| compound | space group | case | functional | remark | result |
|---|---|---|---|---|---|
| KBi5Nb4O18 | #8 | (010) surface | HSE06, as a correction to r²SCAN+rVV10 | from the mean of two faces 2.6 eV apart | surface HSE06 ionisation potential (IP) 6.29 eV; E_vac − E_C (HSE06) 2.37 eV |
| BaSr2MgSi2O8 | #164 | (01-11) surface | HSE06, as a correction to r²SCAN+rVV10 | about 2.4 eV more on a face of like energy | surface HSE06 ionisation potential (IP) 4.81 eV; E_vac − E_C (HSE06) -1.94 eV |
| Ca5Al2Sb6 | Pbam | (110) surface | HSE06, as a correction to r²SCAN+rVV10 | about 0.6 eV less on a face of like energy | surface HSE06 ionisation potential (IP) 4.72 eV; EA (HSE06, most stable surface) 4.12 eV |
| Ni6Mo2Sb2O17 | R32 | (0001) surface | HSE06, as a correction to r²SCAN+U+rVV10 | - | surface HSE06 ionisation potential (IP) 9.49 eV; EA (HSE06, most stable surface) 5.54 eV |